First-principles data

Crystal  Space group  System  Theory  Calculated band gap E_g [eV]  experiment
NbBaS₃  Pm3̄m  -  HSE06  0.00  -
niobium gallium carbide MAX phase  -  +2.4% equibiaxial strain in (112̄0)  r2SCAN+D3(BJ)-ATM  0.00  -
Ac₂TeSF₂  P3̄m1  -  r²SCAN  1.98  -
Ru₂TaZr  Fm3̄m  -  r²SCAN  0.00  -
AlMgF₅  P2₁2₁2₁  -  HSE06  9.74  -
C₁₁H₁₉NO₈  P2₁  -  r2SCAN+rVV10  3.76  -
HgLi₂GeSe₄  I4̄2m  -  HSE06  1.93  HgLi2GeSe4 (orthorhombic, Pmn21): band gap 2.27 eV
GaZn₂Zr₂Ge  P6̄m2  -  optPBE-vdW  0.00  -
Li₆UO₆ (hexalithium uranate)  R3̄m  under uniaxial strain of +1% in the [11̄00] direction  r²SCAN  2.38  -
Cs4Th2(P2S6)3  P-1  -  HSE06  3.51  -
Al₂Co₄NbTi  P4/mmm  -  PBEsol  0.00  -
Sc₂BiRb₃Se₆  C2/m  -  HSE06  2.86  -
Ca₂Ba₂Sb₂S  I4/mmm  -  G0W0 with spin-orbit coupling  1.31  -
ordered PtS₁.₆Se₀.₄  P3̄m1  -  LDA  0.46  -
Lu2In3P5  R3m  -  r2SCAN+rVV10  0.00  -
AlNiRu₂  Fm3̄m  +1% (001) biaxial strain, out-of-plane dimension fixed  revTPSS  0.00  -